crystal; space group; functional; result; experimental value
Ra2TiReO6; P4mm, #99; r²SCAN+U; "ρ 9.61 g/cc; decomposition energy (negative if stable) 27 meV per atom"; -
orthorhombic GeS2; Fdd2; r²SCAN+rVV10; "ρ 2.99 g/cc; decomposition energy (negative if stable) 7 meV per atom; cohesive energy per atom 3.80 eV atom⁻¹"; "density 2.94 g/cm³ (orthorhombic, 287 K); GeS2 (phase not stated): cohesive energy 3.63 eV per atom (heats of formation)"
HfSeS; P3m1, #156; r²SCAN+rVV10; "ρ 6.74 g/cc; decomposition energy (negative if stable) 2 meV per atom; cohesive energy per atom 5.83 eV atom⁻¹"; -
vanadium oxyhydroxide; Pmn21, #31; r²SCAN+rVV10; "ρ 4.31 g/cc; decomposition energy (negative if stable) 12 meV per atom; cohesive energy per atom 5.34 eV atom⁻¹; total DOS at the Fermi energy 0.32 per eV per atom"; VO(OH) (montroseite, Pnma): density 4 g/cm³
PbO; Ibam; r²SCAN; "ρ 8.95 g/cc; decomposition energy (negative if stable) 14 meV per atom; cohesive energy per atom 4.06 eV atom⁻¹"; PbO (phase not stated): density 9.5 g/cm³ (293 K), cohesive energy 662 kJ/mol (heats of formation)
GdNb3WC5; R3m, #160; r²SCAN; "ρ 9.53 g/cc; decomposition energy (negative if stable) 88 meV per atom; cohesive energy per atom 7.36 eV atom⁻¹; total DOS at the Fermi energy 0.30 per eV per atom"; -
Pb3(CO3)2F2; C2, #5; r²SCAN+rVV10; "ρ 7.00 g/cc; decomposition energy (negative if stable) 31 meV per atom; cohesive energy per atom 5.10 eV atom⁻¹"; -
Sc3NiPt2Al3; P-62m, #189; r²SCAN; "ρ 7.29 g/cc; decomposition energy (negative if stable) 10 meV per atom; cohesive energy per atom 5.35 eV atom⁻¹; total DOS at the Fermi energy 0.71 per eV per atom"; -
V2AlB6; Cmmm; GGA-PBE; "ρ 4.45 g/cc; cohesive energy per atom 6.23 eV atom⁻¹; total DOS at the Fermi energy 0.36 per eV per atom"; -
SmMn4Al8; I4/mmm, #139; r²SCAN; "ρ 4.77 g/cc; decomposition energy (negative if stable) 0 meV per atom; total DOS at the Fermi energy 0.31 per eV per atom"; -
Bi2Ge7Te10; Cm, #8; r²SCAN+rVV10; "ρ 6.62 g/cc; decomposition energy (negative if stable) 34 meV per atom; cohesive energy per atom 3.18 eV atom⁻¹"; -
Cs2TcBr6; Fm-3m, #225; r²SCAN+rVV10; "ρ 4.67 g/cc; decomposition energy (negative if stable) -138 meV per atom; cohesive energy per atom 3.27 eV atom⁻¹"; -
lithium zinc phosphide; P63mc, #186; r²SCAN+rVV10; "ρ 3.86 g/cc; cohesive energy per atom 2.89 eV atom⁻¹"; -
ScPtGe; Pnma, #62; r²SCAN; "ρ 9.97 g/cc; decomposition energy (negative if stable) -98 meV per atom; cohesive energy per atom 5.68 eV atom⁻¹; total DOS at the Fermi energy 0.37 per eV per atom"; -
wurtzite BeS; P63mc; r²SCAN; "ρ 2.36 g/cc; cohesive energy per atom 4.59 eV atom⁻¹"; "BeS (ZnS type, F-43m): density 2.36 g/cm³; BeS (zincblende, F-43m): cohesive energy 200.8 kcal/mol"
HfB2O5; Pnnm, #58; r²SCAN; "ρ 4.81 g/cc; decomposition energy (negative if stable) 154 meV per atom; cohesive energy per atom 7.00 eV atom⁻¹"; -
NaBa2ReO6; C2/m; GGA-PBE; "ρ 6.49 g/cc; decomposition energy (negative if stable) -79 meV per atom; cohesive energy per atom 5.47 eV atom⁻¹"; -
vacancy-ordered double perovskite rubidium hexabromostannate; -; r²SCAN; "ρ 4.10 g/cc; decomposition energy (negative if stable) -82 meV per atom; cohesive energy per atom 2.81 eV atom⁻¹"; -
RbNiCrF6; Imma, #74; r²SCAN+U; "ρ 3.86 g/cc; decomposition energy (negative if stable) -14 meV per atom"; -
La2FeAlO6; P21/c, #14; r²SCAN+U; "ρ 6.56 g/cc; decomposition energy (negative if stable) 16 meV per atom"; -
Nb5ZnSi2; I4/mcm, #140; r²SCAN; "ρ 7.46 g/cc; cohesive energy per atom 5.89 eV atom⁻¹; total DOS at the Fermi energy 0.44 per eV per atom"; -
PdSnF8; C2/c, #15; r²SCAN; "ρ 4.67 g/cc; decomposition energy (negative if stable) 19 meV per atom; cohesive energy per atom 3.41 eV atom⁻¹"; -
GaBO2Te; C2; r²SCAN; "ρ 3.99 g/cc; decomposition energy (negative if stable) 93 meV per atom; cohesive energy per atom 5.07 eV atom⁻¹"; -
HfNbCS2; P3m1, #156; optB86b-vdW; "ρ 6.88 g/cc; decomposition energy (negative if stable) 107 meV per atom; total DOS at the Fermi energy 0.31 per eV per atom"; -